{"formula": "orthorhombic Sc6Ag5Bi", "sg": "Immm", "xc": "DFT-r2SCAN", "distance to the convex hull [meV per atom]": 49, "cohesion energy [eV/atom]": 3.72, "DOS at the Fermi level [per eV per atom]": 0.77, "bare electronic specific heat coefficient γ [mJ/(mol K²)]": 21.8, "density [g/cm^3]": 6.78, "heat of formation with spin-orbit effects included [eV/atom]": -0.317}
{"formula": "monoclinic Y8RuCu2", "sg": "C2/m", "xc": "DFT-r2SCAN", "distance to the convex hull [meV per atom]": 32, "cohesion energy [eV/atom]": 4.44, "DOS at the Fermi level [per eV per atom]": 0.64, "bare electronic specific heat coefficient γ [mJ/(mol K²)]": 16.6, "density [g/cm^3]": 5.50}
{"formula": "tetragonal Mn2CuAl3", "sg": "P4/mmm", "xc": "DFT-r2SCAN", "distance to the convex hull [meV per atom]": 2, "cohesion energy [eV/atom]": 3.82, "DOS at the Fermi level [per eV per atom]": 0.36, "bare electronic specific heat coefficient γ [mJ/(mol K²)]": 5.04, "density [g/cm^3]": 5.21}
{"formula": "La2Fe2P2N", "sg": "C2/m", "xc": "DFT-r2SCAN", "distance to the convex hull [meV per atom]": 67, "cohesion energy [eV/atom]": 5.22, "DOS at the Fermi level [per eV per atom]": 0.46, "bare electronic specific heat coefficient γ [mJ/(mol K²)]": 7.63, "density [g/cm^3]": 6.31}
{"formula": "orthorhombic YNbN2", "sg": "Pnma", "xc": "DFT-r2SCAN", "distance to the convex hull [meV per atom]": 40, "cohesion energy [eV/atom]": 6.64, "DOS at the Fermi level [per eV per atom]": 0.21, "bare electronic specific heat coefficient γ [mJ/(mol K²)]": 2.00, "density [g/cm^3]": 6.92}
{"formula": "tetragonal HfCd2In", "sg": "P4/mmm", "xc": "DFT-r2SCAN", "distance to the convex hull [meV per atom]": 0.0, "cohesion energy [eV/atom]": 2.87, "DOS at the Fermi level [per eV per atom]": 0.31, "bare electronic specific heat coefficient γ [mJ/(mol K²)]": 2.96, "density [g/cm^3]": 10.29, "heat of formation with spin-orbit effects included [eV/atom]": -0.143}
{"formula": "Ba3SrB24", "sg": "P4/mmm", "xc": "DFT-r2SCAN", "distance to the convex hull [meV per atom]": 2, "cohesion energy [eV/atom]": 6.10, "DOS at the Fermi level [per eV per atom]": 0.01, "bare electronic specific heat coefficient γ [mJ/(mol K²)]": 0.6, "density [g/cm^3]": 4.11}
{"formula": "La3Co3In", "sg": "Cmcm", "xc": "DFT-r2SCAN", "distance to the convex hull [meV per atom]": 142, "cohesion energy [eV/atom]": 4.15, "DOS at the Fermi level [per eV per atom]": 0.73, "bare electronic specific heat coefficient γ [mJ/(mol K²)]": 12.11, "density [g/cm^3]": 7.26}
{"formula": "tetragonal Ni2PtSi2", "sg": "P4/mbm", "xc": "DFT-r2SCAN", "distance to the convex hull [meV per atom]": 98, "cohesion energy [eV/atom]": 5.36, "DOS at the Fermi level [per eV per atom]": 0.13, "bare electronic specific heat coefficient γ [mJ/(mol K²)]": 1.55, "density [g/cm^3]": 10.13, "heat of formation with spin-orbit effects included [eV/atom]": -0.483}
{"formula": "orthorhombic Y6IrIn2", "sg": "Amm2", "xc": "DFT-r2SCAN", "distance to the convex hull [meV per atom]": 44, "cohesion energy [eV/atom]": 4.65, "DOS at the Fermi level [per eV per atom]": 0.86, "bare electronic specific heat coefficient γ [mJ/(mol K²)]": 18.27, "density [g/cm^3]": 6.28, "heat of formation with spin-orbit effects included [eV/atom]": -0.582}
{"formula": "monoclinic Ca2IrZn2", "sg": "C2/m", "xc": "DFT-r2SCAN", "distance to the convex hull [meV per atom]": 32, "cohesion energy [eV/atom]": 3.25, "DOS at the Fermi level [per eV per atom]": 0.43, "bare electronic specific heat coefficient γ [mJ/(mol K²)]": 5.05, "density [g/cm^3]": 5.98, "heat of formation with spin-orbit effects included [eV/atom]": -0.388}
{"formula": "tetragonal TaPd2Cu", "sg": "I4/mmm", "xc": "DFT-r2SCAN", "distance to the convex hull [meV per atom]": 26, "cohesion energy [eV/atom]": 5.33, "DOS at the Fermi level [per eV per atom]": 0.44, "bare electronic specific heat coefficient γ [mJ/(mol K²)]": 4.20, "density [g/cm^3]": 13.08, "heat of formation with spin-orbit effects included [eV/atom]": -0.320}
{"formula": "tetragonal CoNiP", "sg": "P4/nmm", "xc": "DFT-r2SCAN", "distance to the convex hull [meV per atom]": 82, "cohesion energy [eV/atom]": 4.68, "DOS at the Fermi level [per eV per atom]": 0.14, "bare electronic specific heat coefficient γ [mJ/(mol K²)]": 0.96, "density [g/cm^3]": 7.72}
{"formula": "tetragonal Mo2CuGa5", "sg": "P-4m2", "xc": "DFT-r2SCAN", "distance to the convex hull [meV per atom]": 4, "cohesion energy [eV/atom]": 3.86, "DOS at the Fermi level [per eV per atom]": 0.12, "bare electronic specific heat coefficient γ [mJ/(mol K²)]": 2.24, "density [g/cm^3]": 8.67}
{"formula": "orthorhombic Fe2Rh5Ga", "sg": "Pbam", "xc": "DFT-r2SCAN", "distance to the convex hull [meV per atom]": 49, "cohesion energy [eV/atom]": 5.21, "DOS at the Fermi level [per eV per atom]": 0.56, "bare electronic specific heat coefficient γ [mJ/(mol K²)]": 10.56, "density [g/cm^3]": 10.65}
{"formula": "tetragonal Cu3Au12In", "sg": "P4/mmm", "xc": "DFT-r2SCAN", "distance to the convex hull [meV per atom]": 20, "cohesion energy [eV/atom]": 3.49, "DOS at the Fermi level [per eV per atom]": 0.31, "bare electronic specific heat coefficient γ [mJ/(mol K²)]": 11.5, "density [g/cm^3]": 16.59, "heat of formation with spin-orbit effects included [eV/atom]": -0.050}
{"formula": "rhombohedral Y3Ni8Ga", "sg": "R3m", "xc": "DFT-r2SCAN", "distance to the convex hull [meV per atom]": 56, "cohesion energy [eV/atom]": 4.74, "DOS at the Fermi level [per eV per atom]": 0.77, "bare electronic specific heat coefficient γ [mJ/(mol K²)]": 21.8, "density [g/cm^3]": 7.78}
{"formula": "orthorhombic NdRe4Si2", "sg": "Pnnm", "xc": "DFT-r2SCAN", "remark": "4f levels left out", "distance to the convex hull [meV per atom]": 0.0, "DOS at the Fermi level [per eV per atom]": 0.40, "bare electronic specific heat coefficient γ [mJ/(mol K²)]": 6.58, "density [g/cm^3]": 13.38, "heat of formation with spin-orbit effects included [eV/atom]": -0.471}
{"formula": "orthorhombic La3Au2N", "sg": "Cmcm", "xc": "DFT-r2SCAN", "distance to the convex hull [meV per atom]": 24, "cohesion energy [eV/atom]": 4.99, "DOS at the Fermi level [per eV per atom]": 0.59, "bare electronic specific heat coefficient γ [mJ/(mol K²)]": 8.40, "density [g/cm^3]": 8.72, "heat of formation with spin-orbit effects included [eV/atom]": -1.097}
{"formula": "VO2", "sg": "Pbca", "measured": "VO2 (monoclinic, P21/c): cohesive energy = 5.9241 eV per atom (0 K); VO2 (monoclinic, P21/c): density = 4.65 g/cm³ (X-ray density)", "xc": "DFT-r2SCAN", "distance to the convex hull [meV per atom]": 16, "cohesion energy [eV/atom]": 6.07, "DOS at the Fermi level [per eV per atom]": 0.07, "bare electronic specific heat coefficient γ [mJ/(mol K²)]": 0.48, "density [g/cm^3]": 4.51}
{"formula": "hexagonal SrMgGe", "sg": "P-62m", "xc": "DFT-r2SCAN", "distance to the convex hull [meV per atom]": 52, "cohesion energy [eV/atom]": 3.05, "DOS at the Fermi level [per eV per atom]": 0.015, "bare electronic specific heat coefficient γ [mJ/(mol K²)]": 0.09, "density [g/cm^3]": 3.95}
{"formula": "Eu2CoAl4Ge2", "sg": "I4/mmm", "xc": "DFT-r2SCAN", "distance to the convex hull [meV per atom]": 0.0, "cohesion energy [eV/atom]": 4.06, "DOS at the Fermi level [per eV per atom]": 0.54, "bare electronic specific heat coefficient γ [mJ/(mol K²)]": 11.34, "density [g/cm^3]": 5.84}
{"formula": "rhombohedral Mg2Al3Sn", "sg": "R-3m", "xc": "DFT-r2SCAN", "distance to the convex hull [meV per atom]": 204, "cohesion energy [eV/atom]": 2.84, "DOS at the Fermi level [per eV per atom]": 0.42, "bare electronic specific heat coefficient γ [mJ/(mol K²)]": 6.00, "density [g/cm^3]": 3.35, "heat of formation with spin-orbit effects included [eV/atom]": 0.074}
{"formula": "Cu6GaSi", "sg": "P-6m2", "xc": "DFT-r2SCAN", "distance to the convex hull [meV per atom]": 18, "cohesion energy [eV/atom]": 3.94, "DOS at the Fermi level [per eV per atom]": 0.30, "bare electronic specific heat coefficient γ [mJ/(mol K²)]": 5.68, "density [g/cm^3]": 8.37}